First-principles data

| compound | space group | functional | result |
|---|---|---|---|
| monoclinic Mn2SiGe | P21, monoclinic | SevenNet-0 (machine-learned potential) | conventional cell volume 99.14 Å³; number of formula units Z 2 |
| cubic LaAuF6 | Fm-3m, cubic | SevenNet-l3i5 (machine-learned potential) | conventional cell volume (Z = 4) 704.6 Å³ |
| orthorhombic InAl5As6 | Pmm2, orthorhombic | SevenNet-0 (machine-learned potential) | conventional cell volume (12 atoms) 292.9 Å³ |
| CsCl-type TiNi | - | r²SCAN | conventional cell volume 26.68 Å³; number of atoms in the cell 2 |
| cubic Sc3SbTe3 | Pm-3m, cubic | r2SCAN+rVV10 | conventional cell volume (7 atoms) 196.1 Å³ |
| CsRbCaI4 | I4mm | GGA-PBEsol | conventional cell volume 675.0 Å³; number of formula units Z 2 |
| SnSi5C2 | P-42m | GGA-PBE | conventional cell volume 129.1 Å³; number of formula units Z 1 |
| In3AlN2As2 | C2 | DFT-LDA | conventional cell volume (16 atoms) 303.1 Å³; volume per atom 18.95 Å³ |